DFT results

r²SCAN+U predicts that Fe₂O(AsO₄) [Pnma] has a total spin moment per formula unit of 0.00 μB.
HSE06 gives HoSb2O4I [P4/mmm] (remark: another spin order may be lower) a total magnetization of 4.0 μB per formula unit.